Calculated properties

## ZnSiAsP (Cc)
DFT (r2SCAN) results
C_V,m at 50 K: 19.2 J/(mol K)
C_V,m at 100 K: 44.8 J/(mol K)
C_V,m at 200 K: 74.8 J/(mol K)
C_V,m at 298 K: 86.4 J/(mol K)
C_V,m at 600 K: 96.0 J/(mol K)
C_V,m at 1000 K: 98.4 J/(mol K)

## RbEu2Br5 (I4/mcm)
r2SCAN+rVV10 results
C_V,m at 50 K: 119.2 J/(mol K)
C_V,m at 100 K: 172.0 J/(mol K)
C_V,m at 200 K: 192.0 J/(mol K)
C_V,m at 298 K: 196.0 J/(mol K)
C_V,m at 600 K: 198.4 J/(mol K)
C_V,m at 1000 K: 199.2 J/(mol K)

## BaCrTeO6 (C2)
DFT (r2SCAN) results
C_V,m at 50 K: 33.3 J/(mol K)
C_V,m at 100 K: 71.1 J/(mol K)
C_V,m at 200 K: 129.6 J/(mol K)
C_V,m at 298 K: 166.5 J/(mol K)
C_V,m at 600 K: 206.1 J/(mol K)
C_V,m at 1000 K: 217.8 J/(mol K)

## Mn(H2PO2)2 (R-3)
DFT (r2SCAN) results
C_V,m at 50 K: 43 J/(mol K)
C_V,m at 100 K: 82 J/(mol K)
C_V,m at 200 K: 120 J/(mol K)
C_V,m at 298 K: 146 J/(mol K)
C_V,m at 600 K: 202 J/(mol K)
C_V,m at 1000 K: 236 J/(mol K)

## Cu3VSeS3 (R3m)
DFT (r2SCAN) results
C_V,m at 50 K: 45.6 J/(mol K)
C_V,m at 100 K: 101.6 J/(mol K)
C_V,m at 200 K: 158.4 J/(mol K)
C_V,m at 298 K: 178.4 J/(mol K)
C_V,m at 600 K: 193.6 J/(mol K)
C_V,m at 1000 K: 197.6 J/(mol K)

## BaAg2 (P6/mmm)
DFT (r2SCAN) results
C_V,m at 50 K: 49.5 J/(mol K)
C_V,m at 100 K: 66.6 J/(mol K)
C_V,m at 200 K: 72.6 J/(mol K)
C_V,m at 298 K: 73.8 J/(mol K)
C_V,m at 600 K: 74.7 J/(mol K)
C_V,m at 1000 K: 74.7 J/(mol K)

## Cs2Na2IrO4 (C2/m)
DFT (r2SCAN) results
C_V,m at 50 K: 66.6 J/(mol K)
C_V,m at 100 K: 121.5 J/(mol K)
C_V,m at 200 K: 171.9 J/(mol K)
C_V,m at 298 K: 194.4 J/(mol K)
C_V,m at 600 K: 215.1 J/(mol K)
C_V,m at 1000 K: 221.4 J/(mol K)

## SrNp2F12 (I4/mcm)
DFT (r2SCAN) results
C_V,m at 50 K: 87 J/(mol K)
C_V,m at 100 K: 186 J/(mol K)
C_V,m at 200 K: 284 J/(mol K)
C_V,m at 298 K: 324 J/(mol K)
C_V,m at 600 K: 360 J/(mol K)
C_V,m at 1000 K: 369 J/(mol K)

## NbO2 (P21/c)
DFT (r2SCAN) results
C_V,m at 50 K: 5.7 J/(mol K)
C_V,m at 100 K: 21.0 J/(mol K)
C_V,m at 200 K: 44.7 J/(mol K)
C_V,m at 298 K: 57.0 J/(mol K)
C_V,m at 600 K: 69.3 J/(mol K)
C_V,m at 1000 K: 72.6 J/(mol K)
observed: NbO2 (I41/a): heat capacity = 57.45 J/(mol K) (single crystal, 298 K)

## Ni2MnAl (Fm-3m)
DFT (r2SCAN) results
C_V,m at 50 K: 14.0 J/(mol K)
C_V,m at 100 K: 47.6 J/(mol K)
C_V,m at 200 K: 80.0 J/(mol K)
C_V,m at 298 K: 90.0 J/(mol K)
C_V,m at 600 K: 97.2 J/(mol K)
C_V,m at 1000 K: 98.8 J/(mol K)

## LiBH4·H2O (P21/c)
r2SCAN+rVV10 results
C_V,m at 50 K: 15.3 J/(mol K)
C_V,m at 100 K: 41.4 J/(mol K)
C_V,m at 200 K: 80.1 J/(mol K)
C_V,m at 298 K: 102.6 J/(mol K)
C_V,m at 600 K: 144.9 J/(mol K)
C_V,m at 1000 K: 175.5 J/(mol K)

## ν-DyBO3
DFT (r2SCAN) results
C_V,m at 50 K: 13.5 J/(mol K)
C_V,m at 100 K: 35.5 J/(mol K)
C_V,m at 200 K: 64.5 J/(mol K)
C_V,m at 298 K: 81.0 J/(mol K)
C_V,m at 600 K: 106.5 J/(mol K)
C_V,m at 1000 K: 117.0 J/(mol K)

## FeCO3 (C2/c)
r2SCAN+U results
C_V,m at 50 K: 10.0 J/(mol K)
C_V,m at 100 K: 34.0 J/(mol K)
C_V,m at 200 K: 62.5 J/(mol K)
C_V,m at 298 K: 78.0 J/(mol K)
C_V,m at 600 K: 103.0 J/(mol K)
C_V,m at 1000 K: 115.0 J/(mol K)
observed: FeCO3 (siderite, R-3c): heat capacity = 19.6 cal/(mol K) (298 K)

## MgCN2 (I-42d)
DFT (r2SCAN) results
C_V,m at 50 K: 10.8 J/(mol K)
C_V,m at 100 K: 26.4 J/(mol K)
C_V,m at 200 K: 49.6 J/(mol K)
C_V,m at 298 K: 63.6 J/(mol K)
C_V,m at 600 K: 81.6 J/(mol K)
C_V,m at 1000 K: 90.8 J/(mol K)

## Be3Al2Si6O18 beryl
DFT (r2SCAN) results
C_V,m at 50 K: 29 J/(mol K)
C_V,m at 100 K: 119 J/(mol K)
C_V,m at 200 K: 299 J/(mol K)
C_V,m at 298 K: 426 J/(mol K)
C_V,m at 600 K: 606 J/(mol K)
C_V,m at 1000 K: 676 J/(mol K)
observed: heat capacity = 464.6 J/(mol K) (beryl, 285 to 373 K, mean over range, transparent)

## RuAsTe (P21/c)
DFT (r2SCAN) results
C_V,m at 50 K: 14.7 J/(mol K)
C_V,m at 100 K: 42.3 J/(mol K)
C_V,m at 200 K: 63.6 J/(mol K)
C_V,m at 298 K: 69.3 J/(mol K)
C_V,m at 600 K: 73.5 J/(mol K)
C_V,m at 1000 K: 74.4 J/(mol K)

## MnVF6 (P-1)
r2SCAN+U results
C_V,m at 50 K: 35.2 J/(mol K)
C_V,m at 100 K: 84.8 J/(mol K)
C_V,m at 200 K: 141.6 J/(mol K)
C_V,m at 298 K: 167.2 J/(mol K)
C_V,m at 600 K: 189.6 J/(mol K)
C_V,m at 1000 K: 196.0 J/(mol K)

## In3GeO6 (Cmc21)
DFT (r2SCAN) results
C_V,m at 50 K: 40 J/(mol K)
C_V,m at 100 K: 96 J/(mol K)
C_V,m at 200 K: 169 J/(mol K)
C_V,m at 298 K: 203 J/(mol K)
C_V,m at 600 K: 235 J/(mol K)
C_V,m at 1000 K: 244 J/(mol K)

## TiV2C2 (Immm)
DFT (r2SCAN) results
C_V,m at 50 K: 5.5 J/(mol K)
C_V,m at 100 K: 27.0 J/(mol K)
C_V,m at 200 K: 64.5 J/(mol K)
C_V,m at 298 K: 87.0 J/(mol K)
C_V,m at 600 K: 112.5 J/(mol K)
C_V,m at 1000 K: 120.0 J/(mol K)

## MnAlCr2Se6 (R3)
DFT (r2SCAN) results
C_V,m at 50 K: 67 J/(mol K)
C_V,m at 100 K: 155 J/(mol K)
C_V,m at 200 K: 218 J/(mol K)
C_V,m at 298 K: 234 J/(mol K)
C_V,m at 600 K: 246 J/(mol K)
C_V,m at 1000 K: 248 J/(mol K)

## RbAu3Se2 (P-3m1)
r2SCAN+rVV10 results
C_V,m at 50 K: 90.6 J/(mol K)
C_V,m at 100 K: 122.4 J/(mol K)
C_V,m at 200 K: 141.0 J/(mol K)
C_V,m at 298 K: 145.2 J/(mol K)
C_V,m at 600 K: 148.8 J/(mol K)
C_V,m at 1000 K: 149.4 J/(mol K)

## Sr5N2Se2 (C2/m)
r2SCAN+rVV10 results
C_V,m at 50 K: 77.4 J/(mol K)
C_V,m at 100 K: 146.7 J/(mol K)
C_V,m at 200 K: 195.3 J/(mol K)
C_V,m at 298 K: 209.7 J/(mol K)
C_V,m at 600 K: 220.5 J/(mol K)
C_V,m at 1000 K: 223.2 J/(mol K)

## NiAs-type TiS
DFT (r2SCAN) results
C_V,m at 50 K: 4.6 J/(mol K)
C_V,m at 100 K: 19.2 J/(mol K)
C_V,m at 200 K: 37.2 J/(mol K)
C_V,m at 298 K: 43.4 J/(mol K)
C_V,m at 600 K: 48.2 J/(mol K)
C_V,m at 1000 K: 49.2 J/(mol K)
observed: heat capacity = 48.1 J/(mol K) (298.15 K)

## FrGeCl3 (R3m)
r2SCAN+rVV10 results
C_V,m at 50 K: 67.0 J/(mol K)
C_V,m at 100 K: 97.5 J/(mol K)
C_V,m at 200 K: 115.5 J/(mol K)
C_V,m at 298 K: 120.5 J/(mol K)
C_V,m at 600 K: 123.5 J/(mol K)
C_V,m at 1000 K: 124.5 J/(mol K)